DFT results

With DFT (r2SCAN), we obtain for ThBa2O4(010) (Pbca, #61) a surface energy of 0.76 J/m².
Calculations on InLiRb<sub>2</sub>H<sub>6</sub> (Fm-3m) with hybrid DFT (HSE06) yield a calculated least direct gap of 2.52 eV and a calculated band gap with spin-orbit coupling of 2.04 eV.